Simulation summary

Formula	Space group	Case	Method	B0 [GPa]
Fe8VO4(PO4)7	P1, no. 1	-	r²SCAN+U	6
zinc nickel chromium oxide ZnNiCr4O8	Cm, no. 8	-	r²SCAN+U	198
technetium silicide Tc5Si3	I4/mcm, no. 140	-	r2SCAN meta-GGA	282
FeIrO4	I41md	-	r2SCAN meta-GGA	223
BCl3	P6_3/m, no. 176	at 8 GPa	rev-vdW-DF2	50
hafnium zirconium oxide HfZrO4	I4_1md, no. 109	-	r2SCAN meta-GGA	220
intermetallic Sr2AuZn	P2_1/m, no. 11	-	r2SCAN meta-GGA	33
SrIr2SnSb	P4/nmm	-	r2SCAN meta-GGA	121